Ba3PaZr2O9 [P-3m1, no. 164] / r²SCAN / energy above the convex hull 23 meV atom⁻¹ / crystal binding energy relative to isolated atoms 6.84 eV atom⁻¹ / D(EF) 0.18 per eV per atom / unenhanced Sommerfeld coefficient γ 6.5 mJ/(mol K²) / crystallographic density Dx 6.76 g/cm3 / E_form (SOC) -3.545 eV atom⁻¹
C12H12Br4CuN2 [P-1, no. 2], with the lattice vectors of C12H12Cl4CuN2 / PBEsol+DMFT / γ 8.43 mJ/(mol K²)
BaYCuCoO5 [P4mm, no. 99] / r²SCAN+U / vibrational entropy at 50 K 13.5 J/(mol K) / vibrational entropy at 100 K 52.2 J/(mol K) / vibrational entropy at 200 K 135.9 J/(mol K) / vibrational entropy at 298 K 204.3 J/(mol K) / vibrational entropy at 600 K 345.6 J/(mol K) / vibrational entropy at 1000 K 456.3 J/(mol K)
amorphous Al0.6Si0.4O1.504N0.131 / r²SCAN+rVV10 (remark: a learned potential made the glass) / vibrational contribution to the entropy at 300 K 1.60 k_B per atom / vibrational zero-point energy 97.4 meV atom⁻¹
La2Fe14B [P4_2/mnm, no. 136] / r²SCAN / energy above the convex hull 39 meV atom⁻¹ / crystal binding energy relative to isolated atoms 4.67 eV atom⁻¹ / D(EF) 0.45 per eV per atom / unenhanced Sommerfeld coefficient γ 18.0 mJ/(mol K²) / crystallographic density Dx 7.43 g/cm3; vs experiment: density 7.4 g/cm³
CaGe [Cmcm, no. 63] / r²SCAN / isochoric heat capacity CV at T = 50 K 14.4 J/(mol K) / isochoric heat capacity CV at T = 100 K 33.6 J/(mol K) / isochoric heat capacity CV at T = 200 K 44.8 J/(mol K) / isochoric heat capacity CV at T = 298 K 47.6 J/(mol K) / isochoric heat capacity CV at T = 600 K 49.2 J/(mol K) / isochoric heat capacity CV at T = 1000 K 49.6 J/(mol K)
KLi2BO3 [Pnma, no. 62] / harmonic phonons in HSE06 (as a correction to r²SCAN's) / upper edge divided by lower edge of the lowest-frequency gap in the HSE06 phonon spectrum (set to 1 without a gap) 1.07 / HSE06 zero-point energy 86.7 meV atom⁻¹ / vibrational contribution to the entropy at T = 298 K at the HSE06 level 130.2 J/(mol K) / CV (298 K, harmonic, HSE06) 118.3 J/(mol K)
PdNi6Si4 [P3m1, no. 156], with the lattice vectors of PdNi6Ge4 / PBEsol+DMFT / γ 21.91 mJ/(mol K²)
Co3Cu [R-3m, no. 166], (11-20) surface, 3.7 Å thin film / PBEsol+DMFT / γ 164.56 mJ/(mol K²)
Ag5Si2S7 [Cc, no. 9] / r²SCAN / energy above the convex hull 20 meV atom⁻¹ / crystal binding energy relative to isolated atoms 3.57 eV atom⁻¹ / D(EF) 0.71 per eV per atom / unenhanced Sommerfeld coefficient γ 23.5 mJ/(mol K²) / crystallographic density Dx 4.54 g/cm3
Co7Ir [Fm-3m, no. 225] / r²SCAN / isochoric heat capacity CV at T = 50 K 34.4 J/(mol K) / isochoric heat capacity CV at T = 100 K 110.4 J/(mol K) / isochoric heat capacity CV at T = 200 K 168.8 J/(mol K) / isochoric heat capacity CV at T = 298 K 184.8 J/(mol K) / isochoric heat capacity CV at T = 600 K 196.0 J/(mol K) / isochoric heat capacity CV at T = 1000 K 198.4 J/(mol K)
amorphous 65.3In2O3–18.2ZnO–16.5ZrO2 (mol%) / r²SCAN+rVV10 (remark: a learned potential made the glass) / vibrational contribution to the entropy at 300 K 2.69 k_B per atom / vibrational zero-point energy 59.9 meV atom⁻¹